Calculated properties

Crystal; Space group; Case; Theory; Change in total magnetic moment of the cell on adding one P atom [μ_B]
Ni3Si4; R-3m, rhombohedral; point defect P_i; r²SCAN; 0.00
Al2Ta3N; P4_132, cubic; point defect P_i; r²SCAN; 0.00